r2SCAN+rVV10 predicts that PmCaCsCl6 in P-31c, No. 163 (remark: 4f levels left out) has an energy above hull of 66 meV/atom and a density of 2.74 g/cm³.

HSE06 hybrid DFT gives Sc2NiSb in Amm2 a lowest optical phonon at the zone centre (negative if imaginary) of 96.70 cm⁻¹.

r2SCAN meta-GGA predicts that RhZnLa2O6 in R-3, No. 148 has an electrons per atom (filled shells, La 5d) of 1.2, a band centre from the Fermi level (filled shells, La 5d) of -3.66 eV, an electrons per atom (filled shells, La 4f) of 0.2, a band centre from the Fermi level (filled shells, La 4f) of -2.76 eV, an electrons per atom (filled shells, Zn 3d) of 9.9 and a band centre from the Fermi level (filled shells, Zn 3d) of -5.42 eV.

r2SCAN meta-GGA predicts that CrAgO3F in C2/m, No. 12 has an electron mass (at 4° from c) of 2.7 m_e, an electron mass (along b) of 6.9 m_e and an electron mass (at 4° from the normal to the bc plane) of 10 m_e.

revTPSS gives tetragonal SrC2 a formation energy of -0.10 eV/atom. Experimentally, it has a formation enthalpy of -75 kJ/mol (tetragonal, 298.15 K).

HSE06 hybrid DFT predicts that Al vacancy in amorphous HfAl2O5 (remark: this method missed its lab check; a learned potential made the glass; only 3 of 6 sites gave a value) has a standard deviation over sites of the vertical level above valence band (charge -3 to -2) of 0.19 eV.

DFT-LDA gives V substituting for Si in NiSi2 in Fm-3m (2.5% V) a density of states within about 0.4 eV of the Fermi level of 0.332 states/eV per atom, a spin polarisation near the Fermi level of 4.84 %, a net spin moment of the cell of 1.075 μB and a largest spin moment on one atom of 0.798 μB.

MACE-MPA-0 (machine-learned potential) predicts that PtPdSr2H8 in C2/m, No. 12 has a volume of 12.7 Å³/atom.